Computed values

According to r2SCAN+rVV10, the NaRhO<sub>2</sub>(0001) [R-3m]/Tm<sub>2</sub>O<sub>2</sub>S(0001) [P-3m1] interface has a work of separation of 0.428 J/m², a shortest distance across of 2.45 Å and an interface dipole of -0.391 eV.
According to r2SCAN+rVV10, the K(110) [Im-3m]/TiRe(110) [Pm-3m] interface has a work of separation of 1.11 J/m², a shortest distance across of 3.17 Å and a contact potential of -2.41 eV.
At the r2SCAN+rVV10 level, the NiAl(110) [Pm-3m]/CaPtO<sub>3</sub>(010) [Cmcm] interface (remark: this method failed a lab check: work of separation) shows a work of separation of 1.70 J/m².
According to r2SCAN+rVV10, P21/c Ba2TiO4(10-1) on Fm-3m Cs2ZrCl6(110) has a work of separation of 0.48 J/m², a shortest distance across of 3.07 Å and an interface dipole of -0.73 eV.
According to r2SCAN+rVV10, the Ni<sub>2</sub>Ge(100) [Pnma]/Sc<sub>5</sub>Si<sub>3</sub>(0001) [P6<sub>3</sub>/mcm] interface has a work of separation of 3.50 J/m², a shortest distance across of 2.36 Å and a contact potential of 2.30 eV.
According to r2SCAN+rVV10, Pm-3m TiRe(100) on Pm-3m FeCo(110) has a work of separation of 5.02 J/m², a shortest distance across of 2.41 Å and a contact potential of -0.210 eV.
According to r2SCAN+rVV10, F-43m GaP(110) on P21/c La2Si2O7(011) has a work of separation of 0.836 J/m², a shortest distance across of 1.96 Å and an interface dipole of 2.87 eV.
At the r2SCAN+rVV10 level, the Ba<sub>3</sub>GeO(010) [Pnma]/CdO(100) [Fm-3m] interface shows a work of separation of 1.04 J/m² and a shortest distance across of 2.26 Å.